Task: estimate the r²SCAN+rVV10 result for ordered YSb0.5P0.5 [R-3m].
Answer: states at the Fermi level per eV per atom of its element (Y 4d) 0.14, states at the Fermi level per eV per atom of its element (Sb 5s) 0.001, states at the Fermi level per eV per atom of its element (Sb 5p) 0.15 and states at the Fermi level per eV per atom of its element (P 3p) 0.060

Task: estimate the r²SCAN result for La3RhPdPtSn3 [P-6].
Answer: states at the Fermi level per eV per atom of its element (Sn 5p) 0.27

Q: What does r²SCAN give for Sc4SeS2 [R-3m]?
A: The states at the Fermi level per eV per atom of its element (Sc 3d) is 0.63, the states at the Fermi level per eV per atom of its element (Se 4p) is 0.035 and the states at the Fermi level per eV per atom of its element (S 3p) is 0.067.

Q: What does r²SCAN+rVV10 give for TlNiNpSe3 [P21/m]?
A: The states at the Fermi level per eV per atom of its element (Tl 6s) is 0.007, the states at the Fermi level per eV per atom of its element (Tl 6p) is 0.024, the states at the Fermi level per eV per atom of its element (Ni 3d) is 0.55, the states at the Fermi level per eV per atom of its element (Np 6d) is 0.069, the states at the Fermi level per eV per atom of its element (Np 5f) is 0.72 and the states at the Fermi level per eV per atom of its element (Se 4p) is 0.14.

Q: What does r²SCAN give for NiPtZnAl [P4mm]?
A: The states at the Fermi level per eV per atom of its element (Ni 3d) is 0.57, the states at the Fermi level per eV per atom of its element (Pt 5d) is 0.28, the states at the Fermi level per eV per atom of its element (Zn 3d) is 0.009 and the states at the Fermi level per eV per atom of its element (Al 3p) is 0.26.

Task: estimate the r²SCAN result for Y5Zn2In [I4/mcm].
Answer: states at the Fermi level per eV per atom of its element (Y 4d) 1.01, states at the Fermi level per eV per atom of its element (Zn 3d) 0.013, states at the Fermi level per eV per atom of its element (In 5s) 0.033 and states at the Fermi level per eV per atom of its element (In 5p) 0.81

Task: estimate the r²SCAN result for Sc2HfCuAu2Zn3 [Amm2].
Answer: states at the Fermi level per eV per atom of its element (Sc 3d) 1.15, states at the Fermi level per eV per atom of its element (Hf 5d) 1.17, states at the Fermi level per eV per atom of its element (Cu 3d) 0.081, states at the Fermi level per eV per atom of its element (Au 5d) 0.083 and states at the Fermi level per eV per atom of its element (Zn 3d) 0.011

Q: What does r²SCAN give for WMnPt4 [P4/mmm]?
A: The states at the Fermi level per eV per atom of its element (W 5d) is 0.71, the states at the Fermi level per eV per atom of its element (Mn 3d) is 0.23 and the states at the Fermi level per eV per atom of its element (Pt 5d) is 0.40.

Task: estimate the r²SCAN result for Sc3AlO [P63/mmc].
Answer: states at the Fermi level per eV per atom of its element (Sc 3d) 0.77, states at the Fermi level per eV per atom of its element (Al 3p) 0.14 and states at the Fermi level per eV per atom of its element (O 2p) 0.056

Q: What does r²SCAN give for SrFe2Ga9 [P6/mmm]?
A: The states at the Fermi level per eV per atom of its element (Sr 4d) is 0.054, the states at the Fermi level per eV per atom of its element (Fe 3d) is 0.32, the states at the Fermi level per eV per atom of its element (Ga 4s) is 0.014 and the states at the Fermi level per eV per atom of its element (Ga 4p) is 0.070.

Q: What does r²SCAN give for Ca3Au4Al7 [C2/m]?
A: The states at the Fermi level per eV per atom of its element (Ca 3d) is 0.42, the states at the Fermi level per eV per atom of its element (Au 5d) is 0.068 and the states at the Fermi level per eV per atom of its element (Al 3p) is 0.35.

Q: What does r²SCAN+rVV10 give for Pb6BiSb2I3 [C2/m]?
A: The states at the Fermi level per eV per atom of its element (Pb 6s) is 0.00, the states at the Fermi level per eV per atom of its element (Pb 6p) is 0.009, the states at the Fermi level per eV per atom of its element (Bi 6s) is 0.004, the states at the Fermi level per eV per atom of its element (Bi 6p) is 0.002, the states at the Fermi level per eV per atom of its element (Sb 5s) is 0.003 and the states at the Fermi level per eV per atom of its element (Sb 5p) is 0.002.

Task: estimate the r²SCAN result for Ni4Pt [Imma].
Answer: states at the Fermi level per eV per atom of its element (Ni 3d) 1.16 and states at the Fermi level per eV per atom of its element (Pt 5d) 0.57

Q: What does r²SCAN give for Fe2CoPt [P4/mmm]?
A: The states at the Fermi level per eV per atom of its element (Fe 3d) is 0.56, the states at the Fermi level per eV per atom of its element (Co 3d) is 0.20 and the states at the Fermi level per eV per atom of its element (Pt 5d) is 0.19.

Q: What does r²SCAN give for CeNiIn4 [Cmcm]?
A: The states at the Fermi level per eV per atom of its element (Ce 5d) is 0.49, the states at the Fermi level per eV per atom of its element (Ce 4f) is 0.45, the states at the Fermi level per eV per atom of its element (Ni 3d) is 0.33, the states at the Fermi level per eV per atom of its element (In 5s) is 0.048 and the states at the Fermi level per eV per atom of its element (In 5p) is 0.22.

Task: estimate the r²SCAN result for PdAg6Au5 [Immm].
Answer: states at the Fermi level per eV per atom of its element (Pd 4d) 0.21, states at the Fermi level per eV per atom of its element (Ag 4d) 0.041 and states at the Fermi level per eV per atom of its element (Au 5d) 0.053

Task: estimate the r²SCAN result for Y2CuAl [Fm-3m].
Answer: states at the Fermi level per eV per atom of its element (Y 4d) 0.96, states at the Fermi level per eV per atom of its element (Cu 3d) 0.15 and states at the Fermi level per eV per atom of its element (Al 3p) 0.26

Q: What does r²SCAN give for Ca2CoRu3B4 [P-4m2]?
A: The states at the Fermi level per eV per atom of its element (Ca 3d) is 0.18, the states at the Fermi level per eV per atom of its element (Co 3d) is 0.51, the states at the Fermi level per eV per atom of its element (Ru 4d) is 0.60 and the states at the Fermi level per eV per atom of its element (B 2p) is 0.12.

Q: What does r²SCAN give for Fr2KZnF6 [Fm-3m]?
A: The states at the Fermi level per eV per atom of its element (Zn 3d) is 2.16 and the states at the Fermi level per eV per atom of its element (F 2p) is 1.07.

Task: estimate the r²SCAN result for Ti4GaAs [P4/mcc].
Answer: states at the Fermi level per eV per atom of its element (Ti 3d) 0.60, states at the Fermi level per eV per atom of its element (Ga 4s) 0.010, states at the Fermi level per eV per atom of its element (Ga 4p) 0.15, states at the Fermi level per eV per atom of its element (As 4s) 0.010 and states at the Fermi level per eV per atom of its element (As 4p) 0.076

Task: estimate the r²SCAN result for HfAlSi [Cmcm].
Answer: states at the Fermi level per eV per atom of its element (Hf 5d) 0.76, states at the Fermi level per eV per atom of its element (Al 3p) 0.16 and states at the Fermi level per eV per atom of its element (Si 3p) 0.14

Q: What does r²SCAN give for Fe3NiP2 [Pmc21]?
A: The states at the Fermi level per eV per atom of its element (Fe 3d) is 0.58, the states at the Fermi level per eV per atom of its element (Ni 3d) is 0.34 and the states at the Fermi level per eV per atom of its element (P 3p) is 0.058.

Task: estimate the r²SCAN result for Co3Ir5 [C2/c].
Answer: states at the Fermi level per eV per atom of its element (Co 3d) 0.96 and states at the Fermi level per eV per atom of its element (Ir 5d) 0.76

Task: estimate the r²SCAN result for Sr2LaIn3 [Cmmm].
Answer: states at the Fermi level per eV per atom of its element (Sr 4d) 0.31, states at the Fermi level per eV per atom of its element (La 5d) 0.62, states at the Fermi level per eV per atom of its element (La 4f) 0.089, states at the Fermi level per eV per atom of its element (In 5s) 0.037 and states at the Fermi level per eV per atom of its element (In 5p) 0.44